optB88-vdW gives MnNiSi (Pnma) (remark: doubtful: it includes the strain energy of another functional's geometry) a ΔH<sub>f</sub> of -0.4 eV per atom.
PET-MAD-S 1.6+D3(BJ) (machine-learned potential) gives rhombohedral K<sub>2</sub>NaYCl<sub>6</sub> (R-3) a ΔH<sub>f</sub> of -2.5 eV per atom.
vdW-DF-cx predicts that monoclinic GaSeF (C2/m) has a ΔH<sub>f</sub> of -1.5 eV per atom.
vdW-DF3-opt1 predicts that orthorhombic Rb<sub>4</sub>Zn<sub>2</sub>PbSn (Amm2) (remark: doubtful: it includes the strain energy of another functional's geometry) has a ΔH<sub>f</sub> of -0.2 eV per atom.
r²SCAN+rVV10 gives triclinic tellurium dibromide (TeBr<sub>2</sub>) (P1) a ΔH<sub>f</sub> of -0.3 eV per atom.
DFT (r2SCAN) gives VCrAlC (R3m) a ΔH<sub>f</sub> of -0.3 eV per atom.
HSEsol gives trigonal ZnGaON (P3m1) a ΔH<sub>f</sub> of -1.1 eV per atom.
DFT (r2SCAN) gives CaY2IrO6 (P21/c) a ΔH<sub>f</sub> of -2.8 eV per atom.
r²SCAN+rVV10 gives triclinic C<sub>10</sub>H<sub>10</sub>Br<sub>2</sub>Cu<sub>2</sub>N<sub>2</sub> (P-1) a ΔH<sub>f</sub> of -0.1 eV per atom.
DFT (r2SCAN) predicts that La2RuPt3Al4 (P-4m2) has a ΔH<sub>f</sub> of -1.1 eV per atom.
DFT (r2SCAN) predicts that monoclinic LaV<sub>3</sub>Sb<sub>4</sub> (Cm) has a ΔH<sub>f</sub> of -0.5 eV per atom.
SevenNet-l3i5 (machine-learned potential) predicts that trigonal Sc<sub>3</sub>As<sub>2</sub>Se (P-3m1) has a ΔH<sub>f</sub> of -1.5 eV per atom.
r²SCAN+rVV10 predicts that rhombohedral YbFe<sub>2</sub>O<sub>4</sub> (R-3m) has a ΔH<sub>f</sub> of -2.3 eV per atom.
SevenNet-0 (machine-learned potential) predicts that monoclinic Ca<sub>4</sub>H<sub>6</sub>BrCl (C2/m) has a ΔH<sub>f</sub> of -1.0 eV per atom.
DFT (r2SCAN) gives Cu3Au-type HfPt<sub>3</sub> a ΔH<sub>f</sub> of -1.1 eV per atom. Measurements on HfPt3 (P63/mmc) find a formation enthalpy of -513 kJ/mol (298 K).
r²SCAN+rVV10 predicts that triclinic C<sub>6</sub>H<sub>7</sub>ClN<sub>2</sub>O<sub>2</sub> (P-1) has a ΔH<sub>f</sub> of -0.4 eV per atom.
LAK predicts that delafossite silver indium oxide has a ΔH<sub>f</sub> of -1.4 eV per atom.
r²SCAN+U gives triclinic Sc<sub>2</sub>V<sub>3</sub>O<sub>8</sub> (P-1) a ΔH<sub>f</sub> of -3.1 eV per atom.
DFT (r2SCAN) gives tetragonal Ta<sub>5</sub>Cr<sub>2</sub>C<sub>5</sub> (I4/mmm) (spin-restricted) a ΔH<sub>f</sub> of -0.5 eV per atom.
BEEF-vdW gives monoclinic Tl<sub>2</sub>TeI<sub>6</sub> (P2<sub>1</sub>/c) a ΔH<sub>f</sub> of -0.4 eV per atom.
r²SCAN+U predicts that monoclinic PbCuPdF<sub>6</sub> (C2) has a ΔH<sub>f</sub> of -1.9 eV per atom.
r²SCAN+rVV10 predicts that orthorhombic La<sub>2</sub>SeO<sub>5</sub> (Aem2) (remark: doubtful: it includes the strain energy of another functional's geometry) has a ΔH<sub>f</sub> of -2.8 eV per atom.
MACE-MPA-0 (machine-learned potential) gives Ti3Nb3Pt2 (Pmm2) a ΔH<sub>f</sub> of -0.5 eV per atom.
r²SCAN+D3(BJ)+SOC gives BaCd2AgZn (I4mm) a ΔH<sub>f</sub> of -0.2 eV per atom.